First-principles data

We ran r2SCAN+U on Zn2NiFe3O8 in No. 12 and found that its unit cell volume (Z = 2) is 295.4 Å³ and its volume per atom is 10.55 Å³.
When hexagonal Na3Sb is calculated with MACE-MPA-0+D3(BJ) (machine-learned potential), the unit cell volume is 220.0 Å³, the number of atoms in the cell is 8 and the volume per atom is 27.50 Å³.
When MnSe in No. 194 is calculated with PBEsol (remark: not the ground state; doubtful), the unit cell volume (4 atoms) is 68.71 Å³.
When Rh4Al in No. 87 is calculated with PET-OMAD-S (machine-learned potential), the unit cell volume (Z = 2) is 134.6 Å³.
When rock-salt CsF in No. 225 is calculated with vdW-DF2, the unit cell volume (Z = 4) is 225.4 Å³.
When 3R beta-CuSCN in No. 160 is calculated with r2SCAN+rVV10, the unit cell volume (hexagonal axes) is 199.7 Å³ and the number of atoms in the cell is 12.
When Ni2CrTh4N7 in No. 71 is calculated with r2SCAN+rVV10, the unit cell volume (28 atoms) is 374.6 Å³.
We ran r²SCAN on Sc2Rh5PdB2 in No. 123 and found that its unit cell volume is 138.4 Å³ and its number of formula units Z is 1.
When MgZrRh in No. 129 is calculated with PET-OMAD-S (machine-learned potential), the unit cell volume (Z = 2) is 107.0 Å³.
When LiMg4AlP4 in No. 12 is calculated with LAK, the unit cell volume is 734.4 Å³ and the number of formula units Z is 4.
When TaW2N3 in No. 155 is calculated with PBEsol, the unit cell volume (hexagonal axes) is 184.4 Å³ and the number of atoms in the cell is 18.
When In3Ga4BP8 in P3m1 is calculated with PET-OMAD-S (machine-learned potential), the unit cell volume is 334.9 Å³ and the number of formula units Z is 1.
We ran PBEsol on MoTa2NbC4 in No. 47 and found that its unit cell volume is 86.11 Å³ and its number of formula units Z is 1.
When ScZnIn2 in No. 63 is calculated with r²SCAN, the unit cell volume is 327.0 Å³, the number of atoms in the cell is 16 and the volume per atom is 20.44 Å³.
We ran rVV10 on Kr in Fm-3m and found that its unit cell volume (4 atoms) is 169.0 Å³.
We ran PBEsol on AgMgGa2Ge2 in P3m1 (remark: doubtful: the k-mesh, or the interpolation on it, may be too coarse) and found that its unit cell volume (6 atoms) is 113.2 Å³.
We ran PET-MAD-S 1.6+D3(BJ) (machine-learned potential) on CsKH2F4 in No. 97 and found that its unit cell volume is 254.8 Å³ and its number of formula units Z is 2.
When Hg4Te3Se in No. 215 is calculated with PET-OMAD-S (machine-learned potential), the unit cell volume is 265.4 Å³, the number of formula units Z is 1 and the volume per atom is 33.18 Å³.
We ran r²SCAN on Zn7Ga24O4N26 in Imm2 and found that its unit cell volume is 1568 Å³, its number of atoms in the cell is 122 and its volume per atom is 12.85 Å³.
When In4GaN5 in Imm2 is calculated with HSE06, the unit cell volume is 291.5 Å³ and the number of atoms in the cell is 20.
When rock-salt CsH in Fm-3m is calculated with rVV10, the unit cell volume (Z = 4) is 246.8 Å³ and the volume per atom is 30.85 Å³.
We ran r2SCAN+rVV10 on PSF3 in No. 164 and found that its unit cell volume is 207.2 Å³, its number of formula units Z is 2 and its volume per atom is 20.72 Å³.
When Y5NiSe4 in I4/m is calculated with r²SCAN, the unit cell volume is 477.1 Å³ and the number of formula units Z is 2.
When TePF in P-6m2 is calculated with rev-vdW-DF2, the unit cell volume (6 atoms) is 113.6 Å³ and the volume per atom is 18.93 Å³.
We ran PBE on hcp Nb and found that its unit cell volume (2 atoms) is 37.26 Å³.
We ran PET-OMat-S (machine-learned potential) on Ag8Cu in C2/m and found that its unit cell volume (Z = 2) is 309.5 Å³.
We ran PBEsol on La6HfNbBi10 in No. 162 and found that its unit cell volume (Z = 1) is 520.5 Å³ and its volume per atom is 28.92 Å³.
We ran r²SCAN on half-Heusler URhSb and found that its unit cell volume (Z = 4) is 283.3 Å³.
We ran SevenNet-l3i5 (machine-learned potential) on PdSe in P42/m and found that its unit cell volume (Z = 8) is 329.8 Å³.
When Ga5AlBi6 in Cm is calculated with PET-OMat-S (machine-learned potential), the unit cell volume is 813.3 Å³, the number of formula units Z is 2 and the volume per atom is 33.89 Å³.
When K2PdO3 in No. 12 is calculated with PBEsol, the unit cell volume is 332.3 Å³ and the number of formula units Z is 4.
When ordered Hf0.5Zr0.5O2 in No. 119 is calculated with AM05, the unit cell volume is 169.1 Å³ and the number of atoms in the cell is 12.